compound  symmetry  method  result
BaRh  No. 63  r2SCAN meta-GGA  field gradient Vzz (Ba) 3.84 ×10²¹ V/m²; field gradient's asymmetry (Ba) 0.53; quadrupole coupling size (Ba) 21.9 MHz; highest NQR line (Ba) 11.5 MHz; field gradient Vzz (Rh) 4.57 ×10²¹ V/m²; field gradient's asymmetry (Rh) 0.58
stannite CZGeS  No. 121  r2SCAN meta-GGA  field gradient Vzz (Cu) -1.66 ×10²¹ V/m²; field gradient's asymmetry (Cu) 0.00; quadrupole coupling size (Cu) 8.81 MHz; highest NQR line (Cu) 4.41 MHz; field gradient Vzz (Zn) 2.18 ×10²¹ V/m²; field gradient's asymmetry (Zn) 0.00
C$_{19}$H$_7$BF$_{10}$O  No. 2  r2SCAN+rVV10  field gradient Vzz (B) 3.35 ×10²¹ V/m²; field gradient's asymmetry (B) 0.19; quadrupole coupling size (B) 3.29 MHz; highest NQR line (B) 1.65 MHz; field gradient Vzz (O) 13.7 ×10²¹ V/m²; field gradient's asymmetry (O) 0.24
Sr$_2$Ag$_2$In  No. 127  r2SCAN meta-GGA  field gradient Vzz (Sr) -1.51 ×10²¹ V/m²; field gradient's asymmetry (Sr) 0.60; quadrupole coupling size (Sr) 11.1 MHz; highest NQR line (Sr) 1.80 MHz; field gradient Vzz (Ag) 9.44 ×10²¹ V/m²; field gradient's asymmetry (Ag) 0.41